Calculated properties

Crystal & Space group & Theory & Result \\
\hline
Hf3TaV8 & P3m1, #156 & r2SCAN & worst-axis ρ0λ 30.2 ×10⁻¹⁶ Ω m²; transport spin polarization Pt 33 % \\
MnOsCo6Ga4 & I4/mmm, #139 & PBEsol & heat of formation -0.18 eV/atom \\